Simulation summary

tetragonal molybdenum manganese germanide MoMnGe (No. 139) | r²SCAN | energy above the hull (EAH) 112 meV atom⁻¹ | E_coh per atom 4.31 eV/atom | total density of states (TDOS) at E_F 0.49 per eV per atom | bare Sommerfeld coefficient 3.48 mJ/(mol K²) | ρ 8.44 g/cm^3
TlAgSeS (I212121) | r²SCAN+rVV10 | energy above the hull (EAH) 33 meV atom⁻¹ | E_coh per atom 3.03 eV/atom | total density of states (TDOS) at E_F 0.007 per eV per atom | bare Sommerfeld coefficient 0.064 mJ/(mol K²) | ρ 6.55 g/cm^3 | formation energy per atom including spin-orbit coupling -0.201 eV/atom
orthorhombic intermetallic PdSnBi2 (No. 65) | PBEsol+DMFT | Sommerfeld coefficient 5.708 mJ/(mol K²)
monoclinic zinc gallium nitride Zn3GaN3 (No. 14) | PET-MAD, harmonic, at constant volume, on a structure that the potential relaxed and DFT didn't | constant-volume heat capacity C_V at 298 K (MLIP, harmonic approximation) 139.3 J/(mol K)
monoclinic tungsten dioxide (WO2) (No. 4) | r²SCAN, harmonic | r2SCAN ratio of the top to the bottom of the first phonon gap (1 if gapless) 1.04 | r2SCAN zero-point vibrational energy 76.0 meV atom⁻¹ | lattice vibrational entropy (r2SCAN, T = 298 K) 48.3 J/(mol K) [observed: WO2 (monoclinic, P21/c): standard entropy = 12.08 cal/(mol K) (298 K)]
tetragonal strontium palladium copper antimonide Sr2Pd4CuSb3 (No. 115) | r²SCAN | energy above the hull (EAH) 14 meV atom⁻¹ | E_coh per atom 3.90 eV/atom | total density of states (TDOS) at E_F 0.46 per eV per atom | bare Sommerfeld coefficient 10.8 mJ/(mol K²) | ρ 7.73 g/cm^3 | formation energy per atom including spin-orbit coupling -0.746 eV/atom
orthorhombic ordered Hf0.5Ti0.5B2 (No. 71) | PBEsol+DMFT | Sommerfeld coefficient 0.951 mJ/(mol K²)
Sn0.64Zn0.25Ge0.11O1.75 glass | r²SCAN+rVV10 (remark: a learned potential made the glass) | vibrational entropy (300 K) 2.42 k_B per atom | zero-point energy 68.1 meV atom⁻¹
Y2(SO4)3 (R-3c) | r²SCAN | heat capacity at constant volume (50 K) 76 J/(mol K) | heat capacity at constant volume (100 K) 143 J/(mol K) | heat capacity at constant volume (200 K) 221 J/(mol K) | heat capacity at constant volume (298 K) 274 J/(mol K) | heat capacity at constant volume (600 K) 360 J/(mol K) | heat capacity at constant volume (1000 K) 398 J/(mol K) [observed: Y2(SO4)3 (phase not stated): heat capacity = 255.2 J/(mol K) (298 K)]
Fe0.76Ta0.13W0.11 glass | r²SCAN (remark: a learned potential made the glass) | vibrational entropy (300 K) 3.80 k_B per atom | zero-point energy 34.3 meV atom⁻¹
rhombohedral tristrontium dibismuthide (Sr3Bi2) (No. 148) | r²SCAN+rVV10 | S_vib at 50 K 51.5 J/(mol K) | S_vib at 100 K 117.5 J/(mol K) | S_vib at 200 K 198.0 J/(mol K) | S_vib at 298 K 246.5 J/(mol K) | S_vib at 600 K 333.0 J/(mol K) | S_vib at 1000 K 396.5 J/(mol K)
trigonal PtCs2TeO6 (No. 164) | r²SCAN | S_vib at 50 K 56 J/(mol K) | S_vib at 100 K 112 J/(mol K) | S_vib at 200 K 201 J/(mol K) | S_vib at 298 K 271 J/(mol K) | S_vib at 600 K 423 J/(mol K) | S_vib at 1000 K 545 J/(mol K)
tetragonal intermetallic Rh3Ir (No. 123) | r²SCAN | energy above the hull (EAH) 9 meV atom⁻¹ | E_coh per atom 5.87 eV/atom | total density of states (TDOS) at E_F 1.14 per eV per atom | bare Sommerfeld coefficient 10.76 mJ/(mol K²) | ρ 15.03 g/cm^3 | formation energy per atom including spin-orbit coupling -0.018 eV/atom
trigonal intermetallic HfNiCuAl (No. 164) | PBEsol+DMFT | Sommerfeld coefficient 5.128 mJ/(mol K²)
cubic intermetallic Mo3In (No. 223) | r²SCAN | lowest ω_opt(Γ) (< 0 if imaginary) 96.62 cm⁻¹ | isotropically averaged linear thermal expansion coefficient (TEC) at room temperature 6.815 10⁻⁶/K | mode-averaged Grüneisen parameter at room temperature 1.921 | isobaric heat capacity C_p at room temperature 95.84 J/(mol K) | standard entropy at 298.15 K 122.72 J/(mol K)
orthorhombic intermetallic V3Ru5 (No. 55) | r²SCAN | energy above the hull (EAH) 0.0 meV atom⁻¹ | E_coh per atom 5.98 eV/atom | total density of states (TDOS) at E_F 0.37 per eV per atom | bare Sommerfeld coefficient 6.88 mJ/(mol K²) | ρ 10.16 g/cm^3